## KZnH3 (potassium zinc hydride) (#160)
HSE06, on the structure from r2SCAN, of the electrons alone, at long wavelengths results
refractive index from the HSE06 hybrid functional: 1.735
birefringence Δn calculated with HSE06: 0.090

## CrPCl, freestanding sheet
r2SCAN+rVV10 results
remark: doubtful: it includes the strain energy of another functional's geometry
formation energy from the elements: -0.5 eV atom⁻¹

## intermetallic BaCu2Zn3 (#191)
r²SCAN results
magnetic moment per atom: 0.0 Bohr magnetons per atom

## fluorite-type AuIn2, +3% biaxial strain parallel to (111)
GGA-PBE results
remark: without LO-TO splitting
highest phonon wavenumber at q = 0 (without LO–TO splitting): 108 cm⁻¹

## ilmenite-type CaSnO3
r²SCAN results
calculated density: 5.14 g/cm3
energy relative to the most stable decomposition products: 13 meV/atom
cohesive energy (E_coh): 5.26 eV atom⁻¹
measured: CaSnO3 (perovskite type, Pnma): density 5.572 g/cm³ (X-ray cell volume)

## Fe3VO6 (P1)
r2SCAN+U results
formation energy from the elements: -1.8 eV atom⁻¹

## Ba2ZrSnO6 (P4/mmm)
r²SCAN results
lattice parameter along the a axis: 5.884 Å
unit-cell edge length c: 4.189 Å

## PH5Cl4 (Cc)
r2SCAN+D4 results
theoretical Eg (direct): 5.36 eV